First-principles data

Bi6ZnO7(PO4)2 (C2) was studied in r2SCAN shifted to the HSE06 gap, where its refractive index at long wavelengths equals 2.11, its electronic permittivity equals 4.46, its refractive index at 589 nm equals 2.17, its birefringence at long wavelengths equals 0.054, its birefringence at 589 nm equals 0.060 and its Abbe number equals 27.
Within r2SCAN+U+rVV10 shifted to the HSE06 gap, Rb2MnBr6 (Fm-3m) is found to have a refractive index at long wavelengths of 2.36, an electronic permittivity of 5.59, a refractive index at 589 nm of 2.08, an onset of direct absorption at 1 per μm of 1.46 eV, a theoretical onset above band gap of 0.35 eV and an onset of direct absorption at 10 per μm of 1.64 eV.
La2RhPd3Al4 (P-4m2) was studied in r²SCAN (remark: metallic, and in good metals electrons carry most of the heat), where its bulk over shear modulus equals 5.07, its longitudinal sound speed equals 4.39 km/s, its transverse sound speed equals 1.73 km/s, its mean sound speed equals 1.97 km/s, its Debye temperature equals 218 K and its minimum lattice thermal conductivity equals 0.61 W/(m K).
Within HSE06 + SOC, p-type conduction in Ba2CaSnTe4 (P2/m) is found to have a Seebeck coefficient at 600 K (doping 1e+18 per cm³) of 682 μV/K, a Seebeck coefficient at 600 K (doping 1e+19 per cm³) of 485 μV/K, a Seebeck coefficient at 600 K (doping 1e+20 per cm³) of 296 μV/K and a Seebeck coefficient at 600 K (doping 1e+21 per cm³) of 121 μV/K.
Within r²SCAN, Mg2Ni3Al (R-3m) is found to have an interband ε2 (0.5 eV) of 57, an interband ε2 (0.75 eV) of 81, an interband ε2 (1 eV) of 62, an interband ε2 (1.25 eV) of 39, an interband ε2 (1.5 eV) of 24 and an interband ε2 (2 eV) of 16.
VFeIr2 (P4/mmm) was studied in r²SCAN, where its interband ε2 (3 eV) equals 30 and its interband ε2 (5 eV) equals 9.2.
ScTi4Pt5 (P4/mmm) was studied in r²SCAN, where its magnetic moment equals 0.00 μB per atom.
A H_i center in Ga2GeO5 (Cmcm) (in the growth that favours it most) was studied in r2SCAN with HSE06 band edges, where its formation energy with Fermi level in mid gap equals -0.05 eV.
Within HSE, an Ag_Si center in amorphous silicon-nitrogen (42.9 at.% Si and 57.1 at.% N) (mean over sites) (remark: this method missed its lab check in oxides; a learned potential made the glass) is found to have a vertical level above valence band (charge 0 to -1) of 1.82 eV, a vertical level below conduction band (charge 0 to -1) of 2.40 eV, a vertical level above valence band (charge -1 to -2) of 2.51 eV, a vertical level below conduction band (charge -1 to -2) of 1.76 eV, a vertical level above valence band (charge -2 to -3) of 3.21 eV and a vertical level below conduction band (charge -2 to -3) of 1.06 eV.
Within r²SCAN, Ca2PdZn2 (C2/c) is found to have a quadrupole coupling size (Pd) of 21.6 MHz, a highest NQR line (Pd) of 6.23 MHz, a field gradient Vzz (Zn) of 5.40 ×10²¹ V/m², a field gradient's asymmetry (Zn) of 0.44, a quadrupole coupling size (Zn) of 15.9 MHz and a highest NQR line (Zn) of 4.62 MHz.
Y5ZnIn4 (P4/mmm) was studied in r²SCAN, where its plasma frequency equals 3.22 eV, its rms Fermi velocity equals 4.90 ×10⁵ m/s, its resistivity times mean free path equals 28.0 ×10⁻¹⁶ Ω m², its lowest plasma frequency equals 2.09 eV, its highest plasma frequency equals 3.66 eV and its resistivity times mean free path along best axis equals 21.4 ×10⁻¹⁶ Ω m².
Within r²SCAN, TbNi4Cd (F-43m) (remark: 4f moments left out) is found to have a log moment slope with log volume of 4.40 and a hydrostatic bulk modulus of 145 GPa.
Within r²SCAN, pyrite-type MgSe2 is found to have a field gradient Vzz (Mg) of 0.23 ×10²¹ V/m², a field gradient's asymmetry (Mg) of 0.00, a quadrupole coupling size (Mg) of 1.12 MHz, a highest NQR line (Mg) of 0.336 MHz, a field gradient Vzz (Se) of 55.8 ×10²¹ V/m² and a field gradient's asymmetry (Se) of 0.00.
CdHfO3 (cadmium hafnate) (R-3) (on the lattice of ZnHfO3) was studied in HSE, where its theoretical smallest direct gap equals 5.397 eV.
Ba2SrY3Ag3Sn3 (Imm2) was studied in r²SCAN, where its lattice constant a equals 5.499 Å, its lattice constant b equals 16.56 Å, its lattice constant c equals 7.779 Å, its density equals 6.135 g/cm³, its mean distance to the nearest neighbour equals 3.298 Å and its shortest distance from Sr to its first shell of neighbours equals 3.234 Å.
HfRu6Sn (P4/mmm) was studied in DFT-LDA (remark: doubtful: it includes the strain energy of another functional's geometry), where its formation energy equals 0.06 eV per atom.
Ba2CoMnAl2F14 (C2/c) was studied in r2SCAN+U, where its nearest neighbours (Al–F) equals 1.78 Å, its nearest neighbours (Co–F) equals 2.01 Å, its nearest neighbours (Mn–F) equals 2.08 Å and its nearest neighbours (Ba–F) equals 2.70 Å.
Within r2SCAN+rVV10 with HSE06 band edges, monoclinic hafnium oxide (111) on top of lead zirconate (100) is found to have a valence offset (film less substrate) of -2.29 eV and a conduction offset (film less substrate) of -0.16 eV.
Ba3Bi2Se6 (C2/m) was studied in r2SCAN+rVV10, where its elastic constant (C44) equals 12.2 GPa, its elastic constant (C55) equals 18.1 GPa, its elastic constant (C66) equals 28.9 GPa, its elastic constant (C15) equals 0.0 GPa, its elastic constant (C25) equals -1.9 GPa and its elastic constant (C35) equals -2.1 GPa.
KHg2AlSe4 (I222) was studied in r2SCAN+rVV10, where its volume equals 28.6 Å³ per atom.
Gd3ReO8 (P2_1/c) was studied in r²SCAN, where its energy above hull equals 0.0 meV/atom, its cohesive energy equals 6.59 eV/atom, its density equals 8.69 g/cm³ and its formation energy with spin-orbit coupling equals -3.061 eV/atom.
SrGd2O4(001) deposited on ScAlN2(110) [wurtzite (10-10)], coincidence cell 2 was studied in r2SCAN+rVV10, where its work of separation equals 1.75 J/m², its shortest distance across equals 1.81 Å and its interface dipole equals 0.475 eV.
CuGa2 (I4/mcm) was studied in r²SCAN, where its mean Bader basin volume (Cu) equals 13.3 Å³ and its mean Bader basin volume (Ga) equals 15.7 Å³.
V_O-H_i in anatase titanium(IV) oxide was studied in HSE (remark: the atom fills the vacancy), where its binding energy (positive if they attract) (Fermi level at the conduction band's bottom) equals 0.80 eV and its binding energy (positive if they attract) (between neutral defects) equals 0.80 eV.
FeCo2Ni9 (P4/mmm) (at 4 GPa) was studied in LDA+SOC, where its magnetic moment equals 0.94 μB per atom.
Within HSE, Ga_Sn-Zn_Sn in cassiterite (tin(IV) oxide) (remark: the host may rearrange around Ga_Sn–Zn_Sn(-1)) is found to have a binding energy (positive if they attract) (Ga_Sn(-1) + Zn_Sn(0) → Ga_Sn–Zn_Sn(-1)) of 0.81 eV.
Co2IrAl4 (R-3m) was studied in r²SCAN, where its colour CIELAB (L*) equals 73, its colour CIELAB (a*) equals -1, its colour CIELAB (b*) equals 5 and its colour CIELAB (C*) equals 5.
Ba2AuGa2 (C2/c) was studied in r²SCAN, where its bulk modulus equals 40 GPa.
K2Na2IO6 (C2/m) was studied in r²SCAN, where its formation energy equals -1.23 eV per atom.
Rb2LiCrBr6 (P-3m1) was studied in r2SCAN+rVV10, where its hole mass (harmonic mean over directions) equals 1.172 m_e and its largest spin moment on one atom equals 2.945 μB.
Within r²SCAN, TiNbGaAl (Pmmm) is found to have a states at the Fermi level per eV per atom of its element (Ti 3d) of 0.96, a states at the Fermi level per eV per atom of its element (Nb 4d) of 0.70, a states at the Fermi level per eV per atom of its element (Ga 4s) of 0.011, a states at the Fermi level per eV per atom of its element (Ga 4p) of 0.15 and a states at the Fermi level per eV per atom of its element (Al 3p) of 0.15.
amorphous Si34Se37Te29 was studied in r2SCAN+rVV10 (remark: a learned potential made the glass), where its mean Born charge (Se) equals -1.26 e, its mean Born charge (Si) equals 2.00 e and its mean Born charge (Te) equals -0.70 e.